First-principles data

(110) NiAlS2 surface (I-42d), 5.5 Å slab; mBEEF; surface electron affinity (EA): 5.05 eV